Computed values

DFT-r2SCAN gives orthorhombic Sn5PbS2Se2Te2 (Amm2, orthorhombic) a cell volume V of 696.1 Å³, a number of atoms in the cell of 24 and a volume per atom of 29.00 Å³.

DFT-r2SCAN gives tetragonal BaHI (P4/nmm, tetragonal) a conventional cell volume (Z = 2) of 175.7 Å³ and a volume per atom of 29.29 Å³.

DFT-PBE predicts that cubic Li4BrCl3 (Pm-3m, cubic) has a unit-cell volume of 146.1 Å³ and a number of formula units Z of 1.

DFT-r2SCAN gives FeCoIrAl (P4/nmm) a volume of the unit cell (8 atoms) of 100.4 Å³.

MACE-MPA-0 (machine-learned potential) gives Mg4Pt2Ag5Pd (Cm) a volume of the conventional unit cell of 413.8 Å³, a number of formula units Z of 2 and a volume per atom of 17.24 Å³.

MACE-MPA-0 (machine-learned potential) gives trigonal Mg2HgCdTe4 (P3m1, trigonal) a unit cell volume of 286.7 Å³ and a number of formula units Z of 1.

PET-OMat-S (machine-learned potential) gives Nb4C3N2 (C2/m) a unit cell volume of 227.0 Å³ and a number of atoms in the cell of 18.

BLYP predicts that W6CoPt (P4/mmm) (remark: doubtful) has a volume of the conventional unit cell of 127.4 Å³ and a number of formula units Z of 1.

DFT-PBEsol gives cubic Pb2MgReO6 (Fm-3m, cubic) a unit cell volume (40 atoms) of 496.5 Å³.

DFT-r2SCAN gives monoclinic SrMnPt2(CN)4 (C2/m, monoclinic) a unit-cell volume (24 atoms) of 395.8 Å³ and a volume per atom of 16.49 Å³.

PET-OMAD-S (machine-learned potential) gives tetragonal Al2PN (P4/mmm, tetragonal) a unit cell volume of 49.82 Å³ and a number of atoms in the cell of 4.

revPBE predicts that hexagonal Sc5Si3 (P6_3/mcm, hexagonal) has a unit cell volume of 320.6 Å³ and a number of formula units Z of 2.

PBE+D3 predicts that monoclinic ordered In0.5Al0.5N (Cm, monoclinic) has a volume of the conventional unit cell (16 atoms) of 209.8 Å³.

rev-vdW-DF2 gives 1T-PtSe2 (P-3m1, trigonal) a volume of the conventional unit cell (3 atoms) of 61.87 Å³.

MEAM (force field) gives fcc Zr a unit cell volume (4 atoms) of 93.13 Å³.

r2SCAN+rVV10 predicts that monoclinic Sc3S4 (C2/m, monoclinic) has a unit cell volume of 284.6 Å³ and a number of formula units Z of 2.

DFT-HSE06 predicts that tetragonal Hg5Ga2Se8 (P-4, tetragonal) has a unit cell volume (Z = 1) of 418.9 Å³.

DFT-r2SCAN gives orthorhombic AlGaO3 (Pnma, orthorhombic) a cell volume (Z = 4) of 185.5 Å³ and a volume per atom of 9.273 Å³.

CHGNet 0.3.0 (machine-learned potential) gives monoclinic ordered In0.25Al0.75N (Pm, monoclinic) a unit cell volume of 95.17 Å³, a number of atoms in the cell of 8 and a volume per atom of 11.90 Å³.

vdW-DF-cx predicts that zircon-type YPO4 has a unit cell volume of 286.6 Å³, a number of formula units Z of 4 and a volume per atom of 11.94 Å³.

r2SCAN+rVV10 predicts that trigonal RbZnInCl6 (P-31c, trigonal) has a unit-cell volume (18 atoms) of 520.9 Å³.

DFT-r2SCAN gives face-centered cubic Co a unit cell volume (4 atoms) of 43.32 Å³.

DFT-r2SCAN predicts that orthorhombic PdAu2Al2 (Cmc2_1, orthorhombic) has a conventional cell volume of 320.6 Å³ and a number of atoms in the cell of 20.

DFT-PBEsol gives monoclinic K2YAsO4 (P2/m, monoclinic) a cell volume (Z = 1) of 119.1 Å³.